DFT results

BaCu4Te3 (Cmcm) by r2SCAN meta-GGA → convex hull distance ΔE_hull 25 meV per atom, cohesion energy 3.61 eV atom⁻¹, mass density 6.79 g/cc, formation energy with SOC -0.554 eV atom⁻¹
Al4N2PAs (P3m1), Si substituting for As, 1 in 4 by HSE06 hybrid DFT → density of states within about 0.4 eV of the Fermi energy 0.058 states/eV per atom
UB4O8 (C2/c) by r²SCAN+U → n(U 6d) per atom summed over filled states 1.3, centroid of the occupied U 6d PDOS (E_VBM = 0) -4.89 eV, n(U 5f) per atom summed over filled states 2.6, centroid of the occupied U 5f PDOS (E_VBM = 0) -1.20 eV, n(B 2p) per atom summed over filled states 1.1, centroid of the occupied B 2p PDOS (E_VBM = 0) -7.52 eV
GeTe2F12 (Pnnm) by r2SCAN meta-GGA (remark: without LO-TO splitting) → highest phonon wavenumber at q = 0 (without LO–TO splitting) 695 1/cm
CoAsTe (Pmn2_1) by r2SCAN meta-GGA → mean Bader atomic volume of cobalt 11.8 Å³, mean Bader atomic volume of arsenic 19.6 Å³, mean Bader atomic volume of tellurium 23.8 Å³
(100)-oriented Ga3Al2P5 surface (C2), 17.2 Å film by HLE16 → surface electron affinity χ 3.84 eV
NbPd5Zn4 (P4/mmm) by r2SCAN meta-GGA → stiffness coefficient c11 268 GPa, stiffness coefficient c12 98.9 GPa, stiffness coefficient c13 148 GPa, stiffness coefficient c33 204 GPa, stiffness coefficient c44 93.6 GPa, stiffness coefficient c66 53.6 GPa
Be2Si2As3P (C2), aluminum replacing beryllium (Al_Be) by r²SCAN with HSE06 band edges → (0/1+) thermodynamic transition level above the valence band edge 1.55 eV, (0/1+) thermodynamic transition level below the conduction band edge 0.05 eV
Ti2IrPdCu2Al2 (P-4m2) by r2SCAN meta-GGA → bare conduction-electron plasma energy E_p 3.08 eV, lowest plasmon energy ħω_pl 16.03 eV, plasmonic quality factor −ε_1/ε_2 at 633 nm 0.01, fraction of incident sunlight absorbed by an opaque specimen 48 %, light transmittance τ_v of a 10 nm layer 28 %, width of the hyperbolic frequency range 0.00 eV
AgCu2TaTe2S2 (P2) by r2SCAN meta-GGA → magnetic moment 0.00 μ_B/atom
Cu2MnInS4 (I-42m) by r2SCAN meta-GGA (remark: metallic, and in good metals electrons carry most of the heat) → bulk-to-shear modulus ratio 3.49, v_l 4.76 km s⁻¹, shear wave velocity 2.17 km s⁻¹, average elastic wave velocity v_m 2.44 km s⁻¹, Debye characteristic temperature 267 K, amorphous limit of the lattice thermal conductivity 0.68 W m-1 K-1
Re2Si3 (I4/mmm) by r2SCAN meta-GGA → average volume per atom 12.9 Å³ per atom
Mo5Ru (P4/mmm) by PET-MAD-S 1.6 (machine-learned potential) → average volume per atom 15.4 Å³ per atom
TaGe2 (P6222), at 20 GPa by r2SCAN meta-GGA → density of states within about 0.2 eV of the Fermi energy 0.334 states/eV per atom
MgZnSeS (P3m1), holes by r²SCAN+SOC → Seebeck coefficient at 300 K and a carrier concentration of 1e+18 cm⁻³ 475 μV/K, Seebeck coefficient at 300 K and a carrier concentration of 1e+19 cm⁻³ 283 μV/K, Seebeck coefficient at 300 K and a carrier concentration of 1e+20 cm⁻³ 126 μV/K, Seebeck coefficient at 300 K and a carrier concentration of 1e+21 cm⁻³ 49 μV/K
C33H24N4 (P1) by HSE06 hybrid DFT → computed E_gap 2.74 eV